Calculated properties

| Formula | Symmetry | System | Method | Remark | Result |
|---|---|---|---|---|---|
| amorphous 79.5TiO$_{2}$·20.5La$_{2}$O$_{3}$ | - | - | r²SCAN+rVV10 | a learned potential made the glass | minimum thermal conductivity at 300 K (Cahill-Pohl model) 0.99 W m-1 K-1; high-temperature limit of the Cahill-Pohl minimum thermal conductivity 1.1 W m-1 K-1; P-wave velocity V$_{P}$ 5.61 km/s; transverse sound velocity 2.82 km/s |
| SnSiS$_{3}$ | P2$_{1}$/c, monoclinic | - | r²SCAN+rVV10 and r²SCAN | - | frequency of the strongest IR mode 439 1/cm; integrated intensity of the strongest infrared absorption band 508 km/mol; total IR intensity 2465 km/mol; ω$_{LO}$,max 614 1/cm |
| Ho$_{2}$ZnS$_{4}$ | Pnma, orthorhombic | - | DFT-r2SCAN | - | average energy of the polar longitudinal-optic modes 36 meV |
| Re$_{3}$Ti/Al$_{2}$O$_{3}$ interface | - | - | r²SCAN with HSE06 band edges | a learned potential made the glass; doubtful | Schottky barrier to the valence band 4.458 eV |
| amorphous 50.9Ta$_{2}$O$_{5}$·21.6Al$_{2}$O$_{3}$·27.6BaO | - | - | DFT-r2SCAN | a learned potential made the glass | static relative permittivity 13.943 |
| Ba$_{2}$Sn$_{2}$Sb$_{3}$ | C2/m, monoclinic | - | r²SCAN+rVV10 | - | ΔE$_{f}$ -0.70 eV/atom |
| SiGe$_{7}$ | P-4m2, tetragonal | -2% uniaxial strain along [110] | Tersoff (force field) | without LO-TO splitting | highest optical phonon frequency at Γ 435 1/cm |
| MoPt2 | I4/mmm | - | DFT-r2SCAN | - | width of the hyperbolic frequency range 0.00 eV; average interband contribution to Im(ε) in the 800–2500 nm range 62 |
| Sr$_{2}$Bi$_{2}$O$_{5}$ | Ima2, orthorhombic | - | DFT-r2SCAN | - | Bi–O nearest-neighbor distance 2.07 Å; Sr–O nearest-neighbor distance 2.42 Å |
| double perovskite Pb$_{2}$MgTeO$_{6}$(0001) slab | R-3, rhombohedral | - | r²SCAN+rVV10 | - | γ$_{surf}$ 1.15 J/m^2 |
| MgTa$_{4}$Ir$_{5}$ | P4/mmm, tetragonal | - | DFT-r2SCAN | - | DOS(E$_{F}$) (with SOC) 0.76 per eV per atom; atomisation energy per atom including spin-orbit effects 6.99 eV/atom |
| CaBi$_{4}$Si$_{3}$O$_{13}$ | P6$_{3}$, hexagonal | - | DFT-HSE06 | - | calculated VBM–CBM gap 4.72 eV |
| Sr$_{2}$Ir$_{3}$CuAs$_{4}$ | P-4m2, tetragonal | - | DFT-r2SCAN | - | real part of the relative permittivity at 633 nm -4.5; imaginary part of the dielectric function at 633 nm 9.3 |
| Zr$_{2}$Ni$_{3}$Pt$_{3}$ | Pmmm, orthorhombic | - | DFT-r2SCAN | - | Zr–Ni nearest-neighbor distance 2.70 Å; Ni–Pt nearest-neighbor distance 2.71 Å; NN Pt–Pt separation 2.75 Å |
| AlAs/Al$_{0.1875}$Ga$_{0.8125}$As$_{0.875}$P$_{0.125}$ heterojunction (substrate: GaAs(110)) | - | - | HSE06 + SOC | - | conduction band lineup (Al$_{0.1875}$Ga$_{0.8125}$As$_{0.875}$P$_{0.125}$ measured from AlAs) 0.071 eV; valence band lineup (AlAs measured from Al$_{0.1875}$Ga$_{0.8125}$As$_{0.875}$P$_{0.125}$) -0.425 eV; calculated bandgap of AlAs 1.969 eV; calculated bandgap of Al$_{0.1875}$Ga$_{0.8125}$As$_{0.875}$P$_{0.125}$ 1.615 eV |
| Na$_{2}$UO$_{4}$ | P4/mmm, tetragonal | - | DFT-HSE06 | - | calculated E$_{g}$^dir 3.82 eV |
| La$_{2}$Pd$_{4}$GaAl$_{3}$ | P-4m2, tetragonal | - | DFT-PBEsol | - | D$_{calc}$ 7.380 g/cm^3; mean nearest-neighbor separation 2.661 Å; a 4.409 Å; unit-cell parameter c 9.888 Å; average distance from the Pd site to its first coordination shell 2.521 Å |
| Ag$_{5}$Au$_{3}$ | Cmmm, orthorhombic | - | DFT-r2SCAN | - | average Bader charge of Ag 0.16 e; average Bader charge of Au -0.27 e |
| P$_{8}$Se$_{3}$S | Cm, monoclinic | - | rVV10 | - | ΔE$_{f}$ -0.01 eV/atom |
| Y$_{4}$ZnAl | P4/mmm, tetragonal | - | DFT-r2SCAN | - | density of electronic states g(E) within roughly 0.2 eV on either side of the Fermi level 1.020 states/eV per atom; Drude ħω_p (rms average over x, y and z) 2.658 eV; Drude ħω_p (ab-plane component) 2.749 eV; Drude plasma frequency for light polarized along c 2.465 eV; directionally averaged resistivity–mean free path product 20.48 10⁻¹⁶ Ω m²; resistivity–mean free path product in the basal plane 19.93 10⁻¹⁶ Ω m² |
| Sc2Rh3Zn | P-3m1 | - | DFT-r2SCAN | - | bulk modulus 161 GPa |
| HoMoO4Br | P-1 | - | DFT-r2SCAN | - | Frohlich constant for electrons 4.34; binding energy of the electron polaron 191 meV; polaronic electron mass 5.2 m₀; average energy of the polar longitudinal-optic modes 41 meV |
| monoclinic Cu$_{2}$SiS$_{3}$ | - | diffusion of interstitial copper, ion charge: 1, path: the easiest | HSE06 on a learned potential's paths | - | migration energy ΔE$_{m}$ 0.17 eV |
| BaNi$_{2}$Al$_{3}$ | Cmcm, orthorhombic | - | DFT-r2SCAN | - | number of 5p electrons per barium atom in filled states 5.9; DOS-weighted average of E − E$_{F}$ over occupied Ba 5p states -13.53 eV; number of 3d electrons per nickel atom in filled states 8.9; DOS-weighted average of E − E$_{F}$ over occupied Ni 3d states -2.07 eV; number of 3p electrons per aluminum atom in filled states 2.5; DOS-weighted average of E − E$_{F}$ over occupied Al 3p states -2.94 eV |